First-principles data

formula  space group  system  theory  remark  result  lab value
Sc₆CoAl₂  P-62m, hexagonal  -  r2SCAN  -  interband contribution to ε2 at 0.5 eV 49; interband contribution to ε2 at 0.75 eV 31; interband contribution to ε2 at 1 eV 32; interband contribution to ε2 at 1.25 eV 25; interband contribution to ε2 at 1.5 eV 22; interband contribution to ε2 at 2 eV 15  -
CoSO₄  Cmcm, orthorhombic  -  r2SCAN  -  maximum on-site magnetic moment 2.56 μB; magnetic polarization J 0.00 T; energy gain of the FM state over the most stable alternative spin configuration -12 meV per magnetic atom  ordered moment 3.3 μB (α, for Co, 4.2 K)
wurtsalt ZnZrN₂  P3m1, trigonal  neutral point defect Va_N, 1c position, (x, y, z) = (2/3, 1/3, 0.19), nitrogen-rich regime  r2SCAN  -  formation energy before relaxation 3.60 eV  -
Ca₇V₃N₉  P2₁, monoclinic  -  r2SCAN  -  formation energy from the elements -1.33 eV/atom  -
Mn₁₅Co₄Ga  P4/mmm, tetragonal  -  r2SCAN  -  per-atom electron population of the occupied Mn(3d) states 5.6; centroid of the occupied Mn 3d PDOS (EF = 0) -3.39 eV; per-atom electron population of the occupied Co(3d) states 7.8; centroid of the occupied Co 3d PDOS (EF = 0) -2.37 eV; per-atom electron population of the occupied Ga(4s) states 1.3; centroid of the occupied Ga 4s PDOS (EF = 0) -7.58 eV  -
Er₄O₄S₃  Amm2, orthorhombic  -  r²SCAN+rVV10  -  volumetric mass density 7.79 g/cc; decomposition energy ΔEd (compound minus competing phases) 27 meV/atom  -
YMgCuAg  F-43m, cubic  -  r2SCAN  -  per-atom electron population of the occupied Y(4d) states 2.6; centroid of the occupied Y 4d PDOS (EF = 0) -1.89 eV; per-atom electron population of the occupied Cu(3d) states 9.8; centroid of the occupied Cu 3d PDOS (EF = 0) -2.88 eV; per-atom electron population of the occupied Ag(4d) states 9.8; centroid of the occupied Ag 4d PDOS (EF = 0) -5.34 eV  -
C12H16N2O4Se  C2  -  r²SCAN+rVV10  -  CBM effective mass 2.30 m0  -
Ra₂NbVO₆  I4/mmm, tetragonal  -  r²SCAN+U  -  magnetization M 0.00 μB/atom  -
Ta4NbCr  P4/mmm  -  r2SCAN  -  density of states at the Fermi level with spin-orbit coupling 1.09 per eV per atom; cohesive energy including spin-orbit coupling 6.60 eV/atom  -
Rb₂MgPo₂  Ibam, orthorhombic  -  r²SCAN + SOC  -  magnitude of the valence-band spin splitting 0.00 meV; valence-band spin-splitting coefficient α 0.00 eV Å; spin-splitting energy ΔE (CB) 0.00 meV; spin-splitting coefficient αCB 0.00 eV Å  -
Sc₂PdCuGa₄  Amm2, orthorhombic  -  r2SCAN  -  plasma frequency 3.28 eV; Fermi velocity vF (rms) 4.74 ×10⁵ m/s; resistivity–mean free path product (ρλ) 24.7 ×10⁻¹⁶ Ω m²; minimum plasma energy ħω_p 2.33 eV; ωp,max 3.72 eV; resistivity × MFP along the best axis 19.2 ×10⁻¹⁶ Ω m²  -
CsKCl₂  R-3m, rhombohedral  -  r²SCAN+rVV10  -  CBM effective mass 0.44 m0  -
Gd₄B₄O₁₁F₂  C2/c, monoclinic  -  r²SCAN and HSE06  -  ωLO,max 1402 cm⁻¹  -
Ba₆GeO₂  C2/m, monoclinic  -  HSE06  -  calculated bandgap 0.00 eV  -
La₂WN₄  Fddd, orthorhombic  -  r2SCAN  -  root mean square displacement (RMSD) of La along the crystallographic a axis at 298 K 0.083 angstrom; √⟨u_b²⟩ of La at 298 K 0.085 angstrom; u_rms of La along c at 298 K 0.078 angstrom; root mean square displacement (RMSD) of W along the crystallographic a axis at 298 K 0.067 angstrom; √⟨u_b²⟩ of W at 298 K 0.075 angstrom; u_rms of W along c at 298 K 0.068 angstrom  -
ZrSnSe3  Pnma  -  r²SCAN+rVV10 shifted to the HSE06 gap  -  calculated absorption onset relative to the band gap 0.21 eV; threshold energy for direct absorption of 10 per micrometer 2.06 eV; coefficient of direct absorption for 589 nm light 13 per μm; theoretical maximum power conversion efficiency of a 0.5 μm thick solar cell from direct absorption 25.7 %  -
Mg2Zn2SeTe3  P-4m2  -  GW (G0W0@HSE06)  -  onset energy of strong light absorption (abs. coeff. 10/μm) 3.841 eV; reflectance at 589 nm 17.69 %; refractive index at a wavelength of 589 nm 2.452; k (589 nm) 0.000; refractive index at a wavelength of 193 nm 2.397; k (193 nm) 2.450  -
Nb₃Te(111) [Pm-3n] deposited on Cu₂MgSiS₄(010) [Pmn2₁]  -  -  r²SCAN+rVV10  this method failed a lab check: work of separation  interfacial work of separation 2.07 J/m2  -
SrCa2Au2  P4/mbm  -  r2SCAN  -  N(EF) 0.79 per eV per atom  -
Fe₂MoO₄  C2/m, monoclinic  -  r²SCAN+U  -  me* (DOS) 7.5 m0; conduction band effective density of states Nc at room temperature 5.1e+20 cm⁻³; separation between the lowest conduction band and the next one of the same spin 0.00 eV; energy distance to the bottom of the conduction band of opposite spin 1.31 eV; hole mass 5.8 m0; hole density-of-states effective mass 6.9 m0  -
InSbO3  Pccn  -  r²SCAN+rVV10  -  calculated minimum direct energy gap 2.10 eV  -
AuZn  P-6m2, hexagonal  -  PBEsol  doubtful  Fermi-surface average of vF 9.806 10⁵ m/s  -
LiClO₄  Pnma, orthorhombic  r²SCAN-relaxed geometry  RPA  -  formation energy from the elements -0.55 eV/atom  formation enthalpy -380.7 kJ/mol (298 K)